DFT results

- Rb2NaP (space group P63/mmc): r2SCAN+rVV10 mean phonon frequency (Rb) 72 cm-1, mean phonon frequency (Na) 140 cm-1, mean phonon frequency (P) 153 cm-1